DFT results

Q: What does GGA-PBEsol give for Al5As2InN4 in R3, no. 146?
A: The lowest Γ-point phonon frequency excluding acoustic modes (imaginary reported as negative) is 98.62 cm-1, the one-third of the trace of the high-frequency dielectric tensor is 7.200 and the long-wavelength refractive index n_∞ averaged over polarisation directions is 2.683.

Task: estimate the r2SCAN+D3(BJ)-ATM result for Na6OTe2 in P-3m1, no. 164.
Answer: lowest Γ-point phonon frequency excluding acoustic modes (imaginary reported as negative) 47.15 cm-1, one-third of the trace of the high-frequency dielectric tensor 4.329, long-wavelength refractive index n_∞ averaged over polarisation directions 2.081 and refractive index difference n_e − n_o 0.046

Task: estimate the r2SCAN+D3(BJ) result for KRbRuO2Cl4 in I-4m2.
Answer: lowest Γ-point phonon frequency excluding acoustic modes (imaginary reported as negative) -131.8 cm-1, one-third of the trace of the high-frequency dielectric tensor 3.061 and long-wavelength refractive index n_∞ averaged over polarisation directions 1.749

Q: What does MACE-MPA-0+D3(BJ) (machine-learned potential) give for BiBrS in P21/m, no. 11 (under biaxial strain of +1.6% in the (100) plane, other dimensions fixed)?
A: The lowest Γ-point phonon frequency excluding acoustic modes (imaginary reported as negative) is 39.81 cm-1.

Task: estimate the r²SCAN result for MgCd3SeTe3 in Pm.
Answer: lowest Γ-point phonon frequency excluding acoustic modes (imaginary reported as negative) 29.40 cm-1

Q: What does HSE give for HfMgSc2 in P4/mmm, no. 123?
A: The lowest Γ-point phonon frequency excluding acoustic modes (imaginary reported as negative) is 138.4 cm-1.

Q: What does HSE give for RbScTe2 in P63/mmc, no. 194?
A: The lowest Γ-point phonon frequency excluding acoustic modes (imaginary reported as negative) is 30.10 cm-1.

Q: What does PET-OMat-S+D3(BJ) (machine-learned potential) give for C2Cl4S2 in P21/c, no. 14 (at 6 GPa)?
A: The lowest Γ-point phonon frequency excluding acoustic modes (imaginary reported as negative) is 61.31 cm-1.